First-principles data

Q: What does DFT-r2SCAN give for amorphous La0.8Ti0.2O1.6 on InGaAs2 (remark: a learned potential made the glass; this method failed its lab check)?
A: The insulator density is 5.736 g/cm³ and the insulator's optical permittivity is 4.230.

Task: estimate the DFT-HSE06 result for SrPbBi₂ (#123).
Answer: bulk modulus 42 GPa

Q: What does DFT-r2SCAN give for Sr₃Pt₄As₄ (#47)?
A: The formation energy is -1.02 eV per atom.

Q: What does r2SCAN+rVV10 give for CsNpTe₂ (#194)?
A: The volume is 40.9 Å³ per atom.

Q: What does DFT-r2SCAN give for Hf₂TiSi₂ (#127)?
A: The mean Bader basin volume (Hf) is 15.5 Å³, the mean Bader basin volume (Ti) is 12.7 Å³ and the mean Bader basin volume (Si) is 21.1 Å³.

Q: What does SOGGA give for CdSbO₂Cl (#12)?
A: The formation energy is -1.17 eV per atom.

Task: estimate the DFT-r2SCAN result for Tl₃Mn₃VS₈ (#166).
Answer: states at Fermi level with spin-orbit coupling 0.37 per eV per atom

Q: What does DFT-r2SCAN give for La₄RhAu (#124)?
A: The cohesive energy is 4.64 eV/atom and the density is 7.99 g/cm³.

Q: What does DFT-r2SCAN give for BaSm2Mn2Sb4 (I-42d)?
A: The volume is 30.0 Å³ per atom.

Task: estimate the r2SCAN+rVV10 result for NaScCl₄ (#60).
Answer: nearest neighbours (Sc–Cl) 2.40 Å and nearest neighbours (Na–Cl) 2.75 Å

Task: estimate the r2SCAN+rVV10 result for Te(101̄0) grown on SrBi₂O₄(100).
Answer: work of separation 0.34 J/m², shortest distance across 3.33 Å and interface dipole 0.42 eV

Task: estimate the derived from a search for surface states (r2SCAN) result for zinc-blende InP (#216).
Answer: share of the crystal's semilocal gap that the face keeps 100 %

Task: estimate the DFT-HSE06 result for AgHg₂AlSe₄ (#121).
Answer: calculated least direct gap 0.99 eV, calculated band gap with spin-orbit coupling 0.90 eV and calculated least direct gap with spin-orbit coupling 0.90 eV

Task: estimate the DFT-r2SCAN result for the ilmenite-type NiTiO₃ (101̄4) surface.
Answer: surface energy 1.10 J/m²

Task: estimate the DFT-r2SCAN result for CoRh₆Pd (#12).
Answer: volume 13.6 Å³ per atom

Q: What does DFT-HSE06 give for Ti incorporated on the Li sublattice in ferroelectric LiNbO₃ (remark: further charges may be stable)?
A: The transition level above valence band (+3/+2) is 3.77 eV, the transition level below conduction band (+3/+2) is 1.35 eV, the transition level above valence band (+2/+1) is 4.38 eV and the transition level below conduction band (+2/+1) is 0.74 eV.